Task: estimate the r2SCAN result for monoclinic Ta3La2Si4 (space group P21/c).
Answer: energy above hull 100 meV/atom, cohesive energy 6.23 eV/atom, states at Fermi level 0.50 per eV per atom, unenhanced Sommerfeld coefficient 10.53 mJ/(mol K²), density 8.95 g/cm³ and formation energy with spin-orbit coupling -0.633 eV/atom

Q: What does r2SCAN+rVV10 give for hexagonal AuBa2LiSb2 (space group P-6m2)?
A: The energy above hull is 5 meV/atom, the cohesive energy is 3.68 eV/atom, the states at Fermi level is 0.011 per eV per atom, the unenhanced Sommerfeld coefficient is 0.18 mJ/(mol K²), the density is 6.45 g/cm³ and the formation energy with spin-orbit coupling is -1.100 eV/atom.

Q: What does a learned potential, harmonic, at constant volume, on a structure that the potential relaxed and DFT didn't give for cubic ordered AlAs0.25P0.75 (space group P-43m)?
A: The harmonic heat capacity at 298 K by a learned potential is 41.4 J/(mol K).

Q: What does r2SCAN give for orthorhombic SnGaInAg (space group Pmm2)?
A: The energy above hull is 95 meV/atom, the cohesive energy is 2.78 eV/atom, the states at Fermi level is 0.34 per eV per atom, the unenhanced Sommerfeld coefficient is 3.24 mJ/(mol K²), the density is 7.76 g/cm³ and the formation energy with spin-orbit coupling is 0.064 eV/atom.